Computed values

At the r²SCAN+rVV10 level, C12H24CdCl6N4O2 in P-1 shows a nitrogen 2p occupation number per atom of 3.6, a mean energy of the filled nitrogen 2p states measured from the valence band edge of -7.00 eV, a hydrogen 1s occupation number per atom of 0.5, a mean energy of the filled hydrogen 1s states measured from the valence band edge of -6.26 eV, a cadmium 4d occupation number per atom of 10 and a mean energy of the filled cadmium 4d states measured from the valence band edge of -6.22 eV.